DFT results

r2SCAN shifted to the HSE06 gap gives tetragonal NH4PdCl3 (P-4m2) a calculated onset above band gap of 0.77 eV, an onset of direct absorption at 10 per μm of 2.08 eV, a direct absorption at 589 nm of 34 per μm and an efficiency of an ideal solar cell 0.5 μm thick by direct absorption of 11.9 %.

r2SCAN+rVV10 shifted to the HSE06 gap gives triclinic C30H16N4 (P-1) a calculated onset above band gap of 0.06 eV, an onset of direct absorption at 10 per μm of 1.93 eV and an efficiency of an ideal solar cell 0.5 μm thick by direct absorption of 24.4 %.

r2SCAN shifted to the HSE06 gap gives tetragonal strontium diazenide (SrN2) (P42/mnm) a calculated onset above band gap of 0.18 eV, an onset of direct absorption at 10 per μm of 1.57 eV, a direct absorption at 589 nm of 14 per μm and an efficiency of an ideal solar cell 0.5 μm thick by direct absorption of 27.2 %.

r2SCAN+rVV10 shifted to the HSE06 gap gives La5AuSe8 (I-4) a calculated onset above band gap of 0.59 eV, an onset of direct absorption at 10 per μm of 2.30 eV, a direct absorption at 589 nm of 0.00 per μm and an efficiency of an ideal solar cell 0.5 μm thick by direct absorption of 13.7 %.

r2SCAN shifted to the HSE06 gap predicts that tetragonal Na6PbO5 (I4mm) has a calculated onset above band gap of 0.51 eV, an onset of direct absorption at 10 per μm of 3.49 eV, a direct absorption at 589 nm of 0.00 per μm and an efficiency of an ideal solar cell 0.5 μm thick by direct absorption of 2.7 %.

r2SCAN+rVV10 shifted to the HSE06 gap gives tetragonal ordered Mg0.2Hg0.4Cd0.4Te (I-4m2) a calculated onset above band gap of 0.05 eV, an onset of direct absorption at 10 per μm of 1.98 eV, a direct absorption at 589 nm of 13 per μm and an efficiency of an ideal solar cell 0.5 μm thick by direct absorption of 30.3 %.

r2SCAN shifted to the HSE06 gap gives monoclinic Ba2RuO5(OH) (Cm) a calculated onset above band gap of 0.00 eV, an onset of direct absorption at 10 per μm of 2.29 eV, a direct absorption at 589 nm of 1.3 per μm and an efficiency of an ideal solar cell 0.5 μm thick by direct absorption of 29.8 %.

r2SCAN shifted to the HSE06 gap predicts that trigonal CaAg5SbO6 (P-31c) has a calculated onset above band gap of 0.89 eV, an onset of direct absorption at 10 per μm of 2.75 eV, a direct absorption at 589 nm of 0.35 per μm and an efficiency of an ideal solar cell 0.5 μm thick by direct absorption of 11.4 %.

r2SCAN shifted to the HSE06 gap gives Ag3Mg2RuO6 (C2/m) a calculated onset above band gap of 0.25 eV, an onset of direct absorption at 10 per μm of 2.32 eV, a direct absorption at 589 nm of 0.66 per μm and an efficiency of an ideal solar cell 0.5 μm thick by direct absorption of 18.3 %.

r2SCAN+U shifted to the HSE06 gap gives trigonal Ba2Mo2F11 (P32) a calculated onset above band gap of 0.01 eV, an onset of direct absorption at 10 per μm of 6.13 eV, a direct absorption at 589 nm of 0.00 per μm and an efficiency of an ideal solar cell 0.5 μm thick by direct absorption of 6.8 %.

r2SCAN+rVV10 shifted to the HSE06 gap predicts that monoclinic Rb3LaSm2Te6 (C2/m) (remark: 4f levels left out) has a calculated onset above band gap of 0.69 eV, an onset of direct absorption at 10 per μm of 2.84 eV, a direct absorption at 589 nm of 0.00 per μm and an efficiency of an ideal solar cell 0.5 μm thick by direct absorption of 6.2 %.

r2SCAN+U shifted to the HSE06 gap gives trigonal CeNiPuO6 (P-31c) a calculated onset above band gap of 0.05 eV, an onset of direct absorption at 10 per μm of 2.99 eV, a direct absorption at 589 nm of 0.00 per μm and an efficiency of an ideal solar cell 0.5 μm thick by direct absorption of 13.5 %.

r2SCAN shifted to the HSE06 gap predicts that orthorhombic HgPbP14 (Pnma) has a calculated onset above band gap of 0.20 eV, an onset of direct absorption at 10 per μm of 2.55 eV, a direct absorption at 589 nm of 0.17 per μm and an efficiency of an ideal solar cell 0.5 μm thick by direct absorption of 16.6 %.

r2SCAN+U shifted to the HSE06 gap predicts that CsUMoO6 (Imma) has a calculated onset above band gap of 0.81 eV, an onset of direct absorption at 10 per μm of 2.22 eV, a direct absorption at 589 nm of 7.4 per μm and an efficiency of an ideal solar cell 0.5 μm thick by direct absorption of 1.9 %.

r2SCAN+rVV10 shifted to the HSE06 gap predicts that Rb6BiSb (P-6m2) has a calculated onset above band gap of 0.21 eV, an onset of direct absorption at 10 per μm of 1.69 eV, a direct absorption at 589 nm of 26 per μm and an efficiency of an ideal solar cell 0.5 μm thick by direct absorption of 10.6 %.

r2SCAN shifted to the HSE06 gap gives monoclinic Cr2VS4 (Cm) a calculated onset above band gap of 0.16 eV, an onset of direct absorption at 10 per μm of 1.28 eV, a direct absorption at 589 nm of 17 per μm and an efficiency of an ideal solar cell 0.5 μm thick by direct absorption of 27.5 %.